Calculated properties

[r2SCAN+SOC] Zr3N4 in Pnma: intrinsic a-axis thermopower at 900 K = 829 μV K⁻¹, thermoelectric power of the undoped crystal parallel to the b axis at 900 K = -296 μV K⁻¹, intrinsic Scc(900 K) = 221 μV K⁻¹
[HSE06+SOC] AsS6Sb3 in Pmc21: undoped Seebeck coefficient at 900 K = -490 μV K⁻¹